Calculations on NiZnAs₂Te₂ (Pmn2₁) with GGA-PBEsol yield a volume of the unit cell (12 atoms) of 293.3 Å³.

Calculations on Ba₃LaO₄ (I4/mmm) with r2SCAN meta-GGA yield a volume of the unit cell (16 atoms) of 320.6 Å³.

With PET-OMat-S (machine-learned potential), we obtain for GaAlNAs (Cc) a volume of the unit cell (16 atoms) of 260.6 Å³.

With r2SCAN meta-GGA, we obtain for BaCaMg₄Bi₄ (Cmmm) a volume of the unit cell of 623.0 Å³, a number of atoms in the cell of 20 and a volume per atom of 31.15 Å³.

Calculations on AgAuZn₂ (Fm3̄m) with r2SCAN meta-GGA yield a volume of the unit cell (Z = 4) of 248.5 Å³ and a volume per atom of 15.53 Å³.

With vdW-DF-cx, we obtain for AgRu3Si2 (P6/mmm) a volume of the unit cell (Z = 1) of 93.40 Å³.

Calculations on Ba₄SiGeO₈ (Pmn2₁) with r2SCAN meta-GGA yield a volume of the unit cell (28 atoms) of 460.8 Å³.

Calculations on Li2O (Fm-3m) with GGA-PBE yield a volume of the unit cell of 99.03 Å³ and a number of formula units Z of 4.

Calculations on TiNbGeC (P6̄m2) with PET-OMat-S (machine-learned potential) yield a volume of the unit cell (Z = 2) of 111.7 Å³.

Calculations on Rb2TlMn2F7 (I4/mmm) with r²SCAN+U yield a volume of the unit cell of 400.8 Å³ and a number of formula units Z of 2.

Calculations on LaYO₂ (R3̄m) with HISS yield a volume of the unit cell (hexagonal axes, 12 atoms) of 250.1 Å³ and a volume per atom of 20.84 Å³.

With SevenNet-0 (machine-learned potential), we obtain for La₂LuNbO₇ (Ama2) a volume of the unit cell (44 atoms) of 633.3 Å³.

Calculations on Cs₂Li₂GeO₄ (P1̄) with GGA-PBE yield a volume of the unit cell (18 atoms) of 315.7 Å³.

With HSE06+D3, we obtain for BiSb3S6 (P21/m) a volume of the unit cell of 468.4 Å³, a number of formula units Z of 2 and a volume per atom of 23.42 Å³.

With optB88-vdW+U, we obtain for EuFeCoP2 (I-4m2) a volume of the unit cell of 161.4 Å³ and a number of formula units Z of 2.

Calculations on La₂RhPtP₂ (P6̄m2) with r2SCAN meta-GGA yield a volume of the unit cell (6 atoms) of 125.5 Å³ and a volume per atom of 20.92 Å³.

Calculations on Ba4C7 (I-42d) with r²SCAN+rVV10 yield a volume of the unit cell of 927.1 Å³ and a number of formula units Z of 4.

Calculations on Cr6BC3 (Amm2) with r2SCAN meta-GGA yield a volume of the unit cell (20 atoms) of 184.4 Å³ and a volume per atom of 9.220 Å³.

With r²SCAN+rVV10, we obtain for GaAl₄Sb₅ (Imm2) a volume of the unit cell of 580.8 Å³ and a number of atoms in the cell of 20.

With GGA-PBE, we obtain for Ni (Fm-3m) a volume of the unit cell of 43.60 Å³ and a number of atoms in the cell of 4.

With PBE+U, we obtain for Pr₂NiPtO₆ (P2₁/c) a volume of the unit cell (Z = 2) of 252.2 Å³.

Calculations on ZnBrCl (Pmm2) with r²SCAN+rVV10 yield a volume of the unit cell of 77.94 Å³ and a number of atoms in the cell of 3.

With vdW-DF-cx, we obtain for OsO₄ (C2/c) a volume of the unit cell of 357.6 Å³ and a number of atoms in the cell of 20.

Calculations on ScGe2SbTe5 (Cm) with optB88-vdW yield a volume of the unit cell of 575.5 Å³ and a number of formula units Z of 2.